| crystal | space group | case | method | result |
|---|---|---|---|---|
| Sc2Ni2Sn | P4/mbm | - | r2SCAN | colour CIELAB (L*) 78; colour CIELAB (a*) 2; colour CIELAB (b*) 0.00; colour CIELAB (C*) 2 |
| Mo3SeCl7 | Cm | - | r2SCAN+U+rVV10 | energy above hull 165 meV/atom; density 4.02 g/cm³ |
| GdHS | P63/mmc | - | r2SCAN | energy above hull 0.0 meV/atom; cohesive energy 4.85 eV/atom; density 6.72 g/cm³ |
| AlNb5Sn2 | I4/mcm | - | r2SCAN | interband ε2 (0.5 eV) 69; interband ε2 (0.75 eV) 50; interband ε2 (1 eV) 39; interband ε2 (1.25 eV) 31; interband ε2 (1.5 eV) 28; interband ε2 (2 eV) 22 |
| F10ORb2Sb2 | P21/c | - | HSE06 | calculated least direct gap 6.28 eV; calculated band gap with spin-orbit coupling 6.28 eV; calculated least direct gap with spin-orbit coupling 6.28 eV |
| ordered BeGeAs1.5P0.5 | C2 | - | HSE06 with spin–orbit coupling | undoped conductivity over relaxation time (best conducting, 600 K) 3e-05 ×10¹⁸ per Ω m s; undoped conductivity over relaxation time (best conducting, 900 K) 0.0035 ×10¹⁸ per Ω m s; undoped conductivity over relaxation time (second, 600 K) 2.5e-05 ×10¹⁸ per Ω m s; undoped conductivity over relaxation time (second, 900 K) 0.0030 ×10¹⁸ per Ω m s; undoped conductivity over relaxation time (third, 600 K) 1.5e-05 ×10¹⁸ per Ω m s; undoped conductivity over relaxation time (third, 900 K) 0.0019 ×10¹⁸ per Ω m s |
| BaMnBiF | P4/nmm | - | r2SCAN+rVV10 | rms displacement at 298 K (F, c) 0.123 Å; rms displacement at 298 K (F, perpendicular to c) 0.112 Å |
| Bi2Se2Te | R3m | sheet, 2 layers | rVV10 | cleavage energy 0.44 J/m2 |